Task: estimate the DFT (PBE) result for CdSnO3 (space group C2/m).
Answer: unit cell volume 291.9 Å³ and number of atoms in the cell 20

Task: estimate the HSE06+D3(BJ) result for dialuminum triselenide (space group No. 8).
Answer: unit cell volume 218.5 Å³, number of atoms in the cell 10 and volume per atom 21.85 Å³

Q: What does DFT (PBEsol) give for HgAlTeI (space group No. 156) (remark: doubtful: it relaxed to a cell whose proportions differ from the given one's by over 8%)?
A: The unit cell volume is 139.0 Å³ and the number of atoms in the cell is 4.

Q: What does r²SCAN+rVV10 give for LaTa3B2 (space group No. 191)?
A: The unit cell volume is 99.54 Å³ and the number of atoms in the cell is 6.

Task: estimate the DFT (LDA) result for Cd3HgS4 (space group No. 215).
Answer: unit cell volume (8 atoms) 195.9 Å³ and volume per atom 24.49 Å³

Q: What does DFT (r2SCAN) give for InHf3N2 (space group No. 194)?
A: The unit cell volume (12 atoms) is 179.8 Å³.

Q: What does DFT (r2SCAN) give for AlAg (space group P4/nmm)?
A: The unit cell volume is 66.03 Å³ and the number of atoms in the cell is 4.

Task: estimate the EAM (force field) result for NiAu4Cu2 (space group I4/mmm).
Answer: unit cell volume 220.2 Å³, number of formula units Z 2 and volume per atom 15.73 Å³

Q: What does DFT (r2SCAN) give for Fr2CuBr5 (space group No. 123)?
A: The unit cell volume (8 atoms) is 308.7 Å³.

Task: estimate the DFT (r2SCAN) result for HoWO4Br (space group No. 2).
Answer: unit cell volume 247.5 Å³ and number of atoms in the cell 14

Task: estimate the DFT (r2SCAN) result for Ta5Mo (space group No. 164).
Answer: unit cell volume 105.5 Å³ and number of atoms in the cell 6

Task: estimate the DFT (r2SCAN) result for strontium metaplumbate (space group No. 148).
Answer: unit cell volume (hexagonal axes, Z = 6) 477.9 Å³ and volume per atom 15.93 Å³

Task: estimate the DFT (r2SCAN) result for CaAl2Sb2O7 (space group No. 155).
Answer: unit cell volume (hexagonal axes, Z = 3) 546.1 Å³

Q: What does DFT (LDA) give for AlBP2 (space group No. 115)?
A: The unit cell volume is 61.44 Å³ and the number of formula units Z is 1.

Task: estimate the hybrid DFT (HSE06) result for In2SnBi2 (space group C2/m).
Answer: unit cell volume 586.5 Å³, number of formula units Z 4 and volume per atom 29.32 Å³

Task: estimate the MACE-MPA-0 (machine-learned potential) result for Hf3ZrN2 (space group No. 38).
Answer: unit cell volume (12 atoms) 188.2 Å³

Q: What does HISS give for molybdenum monocarbide (space group No. 63)?
A: The unit cell volume (Z = 4) is 87.06 Å³.

Task: estimate the DFT (PBEsol) result for Ba3SrPb2O6 (space group No. 164).
Answer: unit cell volume 240.7 Å³ and number of formula units Z 1

Q: What does PBE+U give for Ca7FePt2O12 (space group No. 155)?
A: The unit cell volume (hexagonal axes) is 849.4 Å³, the number of atoms in the cell is 66 and the volume per atom is 12.87 Å³.

Q: What does DFT (r2SCAN) give for GaAl2P3 (space group No. 44)?
A: The unit cell volume is 244.9 Å³, the number of formula units Z is 2 and the volume per atom is 20.41 Å³.

Q: What does MACE-MPA-0 (machine-learned potential) give for quaternary Heusler CrFeCoGe (space group F-43m)?
A: The unit cell volume is 187.8 Å³ and the number of atoms in the cell is 16.

Q: What does DFT (PBEsol) give for Ga5AlAs2Sb4 (space group No. 5)?
A: The unit cell volume is 637.8 Å³ and the number of formula units Z is 2.

Q: What does PBE+U give for Cd3CoMn8O16 (space group No. 21)?
A: The unit cell volume is 685.4 Å³ and the number of formula units Z is 2.

Q: What does WC give for HfZr2TiSO7 (space group No. 5)?
A: The unit cell volume is 351.9 Å³ and the number of formula units Z is 2.